DFT results

Formula, Space group, Case, Method, Remark, Result, expt.
HfCl4, "I-42m, No. 121", in the unit cell of TiCl4, r2SCAN+D3(BJ), -, lowest zone-centre optic mode frequency (negative when imaginary) 76.57 cm^-1, -
Rh2FeSi, "Cmcm, No. 63", -, DFT (r2SCAN), -, V/N 13.2 Å3/atom, -
RuIr8, "I4/mmm, No. 139", -, DFT (r2SCAN), -, V/N 14.1 Å3/atom, -
Sc2ZnAl3, "Pmm2, No. 25", -, AM05, doubtful: it includes the strain energy of another functional's geometry, E_f -0.46 eV per atom, -
PdCrPaO6, "P-31c, No. 163", -, DFT (r2SCAN), -, Bader partial charge averaged over Pd sites 1.38 e; Bader partial charge averaged over Cr sites 1.95 e; Bader partial charge averaged over Pa sites 2.95 e; Bader partial charge averaged over O sites -1.05 e, -
HfO2, "Pca2_1, No. 29", "interstitial argon (Ar_i) diffusion, polar orthorhombic, net charge 0", hybrid DFT (HSE06), -, Em along [1 0 0] 1.58 eV, -
CaYCuTe2S, Cmcm, -, DFT (r2SCAN), -, computed Eg^dir 1.23 eV; computed band gap in the presence of spin-orbit coupling 0.64 eV, -
FePd, "P4/nmm, No. 129", -, DFT (r2SCAN), -, EFG Vzz (Fe) 1.48 ×10²¹ V/m²; EFG asymmetry parameter η at the Fe site 0.00; EFG Vzz (Pd) -1.55 ×10²¹ V/m²; EFG asymmetry parameter η at the Pd site 0.00; absolute value of the nuclear quadrupole coupling constant of palladium 24.8 MHz; position of the highest-frequency peak in the palladium NQR spectrum 7.43 MHz, -
CaPt7Bi2P2, "I4/mmm, No. 139", -, DFT (r2SCAN), -, density of states at the Fermi level with spin-orbit coupling 0.49 per eV per atom, -
MgHf3Pd12, P4/mmm, -, DFT (r2SCAN), -, mean interband ε″ (800–2500 nm) 13, -
Co2Ni6Ir, C2/m, -, DFT (r2SCAN), -, 46 component of the elastic stiffness tensor in Voigt notation 10.8 GPa, -
Zn5Ga3, I-4m2, -, DFT (r2SCAN), -, Bader partial charge averaged over Zn sites 0.05 e; Bader partial charge averaged over Ga sites -0.09 e, -
BiTeI, "P2_1/m, No. 11", "V_Bi, chemical potentials set by the host's decomposition products", r2SCAN+rVV10 with HSE06 band edges, -, formation energy in the +1 charge state with the Fermi level at the valence band maximum 1.32 eV; formation energy in the 0 charge state with the Fermi level at the valence band maximum 2.28 eV; formation energy in the -1 charge state with the Fermi level at the valence band maximum 2.73 eV; formation energy in the -2 charge state with the Fermi level at the valence band maximum 3.98 eV; formation energy in the -3 charge state with the Fermi level at the valence band maximum 4.94 eV, -
B20 MnGe, -, -, DFT (r2SCAN), -, mean phonon frequency ⟨ω⟩ for Mn atoms 182 cm^-1; mean phonon frequency ⟨ω⟩ for Ge atoms 150 cm^-1, -
VSb2F8, "C2/c, No. 15", -, r2SCAN+U, -, saturation magnetization 0.18 T, -
GeTcO4, "P2_1/c, No. 14", -, DFT (r2SCAN), not an altermagnet, degree of spin polarisation of a current flowing in the best direction 0.00 %; maximum altermagnetic spin splitting 0.00 eV; mean altermagnetic band splitting 0.000 eV, -
RbAuUTe3, "Cmcm, No. 63", -, r2SCAN+rVV10, -, E_hull 0.0 meV per atom; cohesive energy per atom 3.96 eV per atom; ρ 7.50 g/cm^3; ΔHf (incl. SOC) -0.933 eV per atom, -
K2BiPuS4, P2/m, -, r2SCAN+rVV10 shifted to the HSE06 gap, -, "computed E_onset − Eg 0.35 eV; lowest photon energy with direct absorption coefficient α_dir ≥ 10 μm⁻¹ 4.04 eV; linear absorption coefficient (direct transitions, 589 nm) 0.00 per μm; ideal PCE at 0.5 μm absorber thickness (direct transitions only) 5.7 %", -
(40-1)-oriented InSn3Sb surface, "C2/m, No. 12", -, r2SCAN+rVV10, -, γ_surf 0.68 J/m^2, -
Ag6Au2Se3S, "C2, No. 5", -, DFT (r2SCAN), -, E_f -0.14 eV per atom, -
SrAgF4, "I4/mcm, No. 140", -, DFT (r2SCAN), -, number of electrons in occupied 4d states per Ag atom 9.3; Ag 4d-band center vs. VBM (occupied states) -2.38 eV; number of electrons in occupied 2p states per F atom 5.7; F 2p-band center vs. VBM (occupied states) -2.86 eV, -
BiSnSbO6, "P312, No. 149", -, DFT (r2SCAN), -, E_hull 30 meV per atom; cohesive energy per atom 4.40 eV per atom; ρ 7.34 g/cm^3; ΔHf (incl. SOC) -1.535 eV per atom, -
orthorhombic perovskite LuCoO3, -, -, r2SCAN+U, -, 44 component of the elastic stiffness tensor in Voigt notation 96.3 GPa; 55 component of the elastic stiffness tensor in Voigt notation 144 GPa; 66 component of the elastic stiffness tensor in Voigt notation 136 GPa, -
(NS2)(AsF6), "C2/m, No. 12", -, r2SCAN+rVV10, -, shear elastic modulus 7.0 GPa; E 18.7 GPa; Poisson coefficient 0.34; ρ 2.93 g/cm^3; K 18.6 GPa; universal anisotropy 4.1, "density 2.66 g/cm³ (monoclinic, single crystal, 293 K, X-ray density, X-ray diffraction)"
Sr2CaPd6PtB2, R-3m, -, DFT (r2SCAN), -, bandwidth of hyperbolic dispersion 0.00 eV; mean interband ε″ (800–2500 nm) 39, -
NaSi, "C2/c, No. 15", T = 300 K, DFT (r2SCAN), -, lattice component of thermal conductivity (κl) 0.73 W/(m·K); lattice thermal conductivity κ_pure of isotopically pure material 0.73 W/(m·K); polycrystalline lattice thermal conductivity (100 nm grain size) 0.68 W/(m·K); phonon thermal diffusivity Dph 0.46 mm²/s; CV per unit volume 1.60 MJ/(m³ K); heat-capacity-weighted anharmonic phonon linewidth as a percentage of frequency 7.7, -
Ni(N2H5)2(SO4)2, "P-1, No. 2", -, r2SCAN+U+rVV10, -, absolute value of the nuclear quadrupole coupling constant of sulfur 1.93 MHz; position of the highest-frequency peak in the sulfur NQR spectrum 1.02 MHz, -
LaSeF, "P-6m2, No. 187", -, DFT (r2SCAN), -, "maximum thickness-shear electromechanical coupling coefficient k² 11.3 %; maximum effective transverse piezoelectric coefficient e31,f 1.26 C m⁻²; energy harvesting figure of merit in the optimum orientation 11.5 GPa", -
AlRuO3, "P-1, No. 2", -, DFT (r2SCAN), -, magnetic moment per atom 0.00 μB/atom, -
GaSb-I, -, (V_Sb–V_Ga) defect complex, hybrid DFT (HSE06), shallow levels aren't counted, highest stable q 0 e; lowest stable q -2 e, -
Ni2PtGe, "I4/mcm, No. 140", -, DFT (r2SCAN), "metallic, and in good metals electrons carry most of the heat", K/G 2.93; longitudinal sound velocity 4.89 km/s; shear-wave speed cs 2.37 km/s; Debye sound velocity vD 2.66 km/s; Debye temperature 341 K; lower limit of lattice thermal conductivity 0.99 W/(m·K), -
AlTiTaO6, P42nm, -, DFT (r2SCAN), -, ⟨V_Bader⟩(Al) 3.3 Å³; ⟨V_Bader⟩(Ti) 6.8 Å³; ⟨V_Bader⟩(Ta) 8.9 Å³; ⟨V_Bader⟩(O) 12.3 Å³, -